Computed values

| Formula | Symmetry | Method | Result |
|---|---|---|---|
| cubic NiRhF$_6$ | Fm$\bar{3}$m | hybrid DFT (HSE06) | max abs(m) in Ni atomic spheres 1.76 Bohr magnetons; max abs(m) in Rh atomic spheres 0.66 Bohr magnetons |
| CoSnAs | Pmn21 | hybrid DFT (HSE06) | max abs(m) in Co atomic spheres 1.30 Bohr magnetons |
| monoclinic KAgScBr$_6$ | C2 | hybrid DFT (HSE06) | max abs(m) in Ag atomic spheres 0.33 Bohr magnetons; max abs(m) in Br atomic spheres 0.13 Bohr magnetons |
| rhombohedral Sr$_3$Ce(CO$_3$)$_3$(PO$_4$) | R3m | hybrid DFT (HSE06) | max abs(m) in Ce atomic spheres 0.94 Bohr magnetons |